* B2 O5 Si1 [No. 155]: HSE06, on the structure from r2SCAN+rVV10, of the electrons alone, at long wavelengths refractive index in HSE06 1.420, birefringence in HSE06 0.079
* B2 Ca3 N4 [No. 166]: HSE06, on the structure from r2SCAN, of the electrons alone, at long wavelengths refractive index in HSE06 1.944, birefringence in HSE06 0.051
* H3 K1 Zn1 [No. 160]: HSE06, on the structure from r2SCAN, of the electrons alone, at long wavelengths refractive index in HSE06 1.735, birefringence in HSE06 0.090
* beta-gallium oxyhydroxide: HSE06, on the structure from r2SCAN+D4, of the electrons alone, at long wavelengths refractive index in HSE06 1.879, birefringence in HSE06 0.021; vs lab value: GaO(OH) (Pnma): refractive index = 1.827 (at 589 nm)
* Ca2 Hf1 N4 Zr1 [No. 166]: HSE06, on the structure from r2SCAN, of the electrons alone, at long wavelengths refractive index in HSE06 2.702, birefringence in HSE06 0.252
* Ni1 P4 Si3 [No. 215]: HSE06, on the structure from r2SCAN, of the electrons alone, at long wavelengths refractive index in HSE06 3.739, birefringence in HSE06 0.000